DFT results

formula; symmetry; functional; mean onsite force constant of the nickel atoms [N/m]; mean onsite force constant of the silicon atoms [N/m]; mean onsite force constant of the phosphorus atoms [N/m]
orthorhombic NiSi2P3; Imm2; r2SCAN; 168; 233; 225